First-principles data

According to DFT-r2SCAN, Tl₃H₂F (I4/mmm, No. 139) has a lowest ω_opt(Γ) (< 0 if imaginary) of -440.2 cm-1.
At the DFT-PBEsol level, NbVW (P3m1, No. 156) shows a lowest ω_opt(Γ) (< 0 if imaginary) of 164.9 cm-1, a basal-plane ρ_e-ph at 300 K of 13.77 micro-ohm cm, a phonon-limited electrical resistivity ρ_c at 300 K of 13.37 micro-ohm cm, an electron-phonon mass enhancement parameter λ of 0.633 and a mean free path of electrons at 300 K of 5.126 nm.
At the SevenNet-0 (machine-learned potential) level, La₂Y₃LuO₉ (P3m1, No. 156) shows a lowest ω_opt(Γ) (< 0 if imaginary) of 45.69 cm-1.
According to DFT-HSE06, ZrTiGe2O8 (Immm) has a lowest ω_opt(Γ) (< 0 if imaginary) of 82.07 cm-1.